WC run on FePt2Cu [P4/mmm] (remark: other calculations of this phase find no net moment) finished: total magnetic moment = 3.60 μB/formula unit